{"formula": "YIn2SnSe4", "sg": "P2/m", "xc": "r²SCAN+rVV10", "⟨ε2^inter⟩ (800–2500 nm)": 8.7}
{"formula": "LaYGaAl", "sg": "Amm2", "xc": "DFT (r2SCAN)", "⟨ε2^inter⟩ (800–2500 nm)": 28}
{"formula": "Pd2PtAg", "sg": "R-3m", "xc": "DFT (r2SCAN)", "⟨ε2^inter⟩ (800–2500 nm)": 41}
{"formula": "LaAlSi2", "sg": "P-3m1", "xc": "DFT (r2SCAN)", "⟨ε2^inter⟩ (800–2500 nm)": 19}
{"formula": "ZrNbGe", "sg": "Pnma", "xc": "DFT (r2SCAN)", "⟨ε2^inter⟩ (800–2500 nm)": 39}
{"formula": "HfTaFe", "sg": "I4mm", "xc": "DFT (r2SCAN)", "⟨ε2^inter⟩ (800–2500 nm)": 31}